{"formula": "Pb3BiNiNb3O13", "sg": "Cc", "xc": "HSE06", "theoretical Eg [eV]": 2.03}
{"formula": "Na5Pr4Si4O16F", "sg": "I-4", "case": "zirconium dopant on a praseodymium site (Zr_Pr)", "xc": "r2SCAN with HSE06 band edges", "remark": "further charges may be stable", "N_unpaired (excluding 4f, q = +1)": 0.00, "N_unpaired (excluding 4f, q = 0)": 1}
{"formula": "amorphous Te0.78Ge0.22", "xc": "r2SCAN+rVV10", "remark": "a learned potential made the glass", "harmonic vibrational heat capacity per unit mass at 500 K [J/g·K]": 0.214, "harmonic vibrational heat capacity per unit mass at 600 K [J/g·K]": 0.214}
{"formula": "MnPd3Pt4", "sg": "I4/mmm", "xc": "r²SCAN", "bulk modulus [GPa]": 212}
{"formula": "Hf2Co2Ga", "sg": "Immm", "xc": "r²SCAN", "optical dielectric constant (real part, 633 nm)": -1.1, "imaginary relative permittivity (2nk) at 633 nm": 20}
{"formula": "BaCa3Zn4Ge4", "sg": "C2/m", "xc": "PET-OMat-S (machine-learned potential)", "bulk modulus [GPa]": 42}
{"formula": "Nb3Mn", "sg": "Cmcm", "xc": "r²SCAN", "DOS(EF) [per eV per atom]": 0.87}
{"formula": "Ni2RuIrAl4", "sg": "R-3m", "xc": "r²SCAN", "ε2 at 0.5 eV excluding the intraband (Drude) term": 44, "ε2 at 0.75 eV excluding the intraband (Drude) term": 31, "ε2 at 1 eV excluding the intraband (Drude) term": 21, "ε2 at 1.25 eV excluding the intraband (Drude) term": 17, "ε2 at 1.5 eV excluding the intraband (Drude) term": 15, "ε2 at 2 eV excluding the intraband (Drude) term": 13}
{"formula": "W3Cu2", "sg": "I4/mmm", "xc": "HSE06", "elastic modulus C33 [GPa]": 326.9, "elastic modulus C44 [GPa]": 86.32, "Poisson's ratio from the Hill-averaged bulk and shear moduli": 0.344, "longitudinal wave speed cL in a polycrystal [km/s]": 4.725, "isotropic aggregate VS [km/s]": 2.304, "θD from elastic constants [K]": 317.3}
{"formula": "Ba2MgAg6Ga", "sg": "R-3m", "xc": "r²SCAN", "R(450 nm) [%]": 53, "R(550 nm) [%]": 67, "R(633 nm) [%]": 71, "R(650 nm) [%]": 71}
{"formula": "Nb4MoSi3", "sg": "I4/mcm", "xc": "r²SCAN", "optical dielectric constant (real part, 633 nm)": 0.63, "imaginary relative permittivity (2nk) at 633 nm": 25}
{"formula": "Ba4RhSbO8", "sg": "Cmmm", "case": "O vacancy, site 4j at 0 0.35 0.5, in the growth that favours it most", "xc": "r2SCAN with HSE06 band edges", "ΔEf(q = 0) with the Fermi energy at the VBM [eV]": 1.69}
{"formula": "SnS2/TeO2 bilayer", "xc": "r2SCAN+rVV10 with HSE06 band edges", "ΔEc (SnS2 relative to TeO2) [eV]": -1.96}
{"formula": "Co2Ni3Cu", "sg": "P4/mmm", "xc": "r²SCAN", "net magnetization [μ_B/atom]": 0.94}
{"formula": "Sr7Y6SF30", "sg": "R-3", "xc": "r²SCAN", "electronic band gap at the r2SCAN level without SOC [eV]": 5.89}
{"formula": "Cs2TlCl5", "sg": "I4mm", "xc": "HSE06", "formation energy per atom [eV per atom]": -1.47}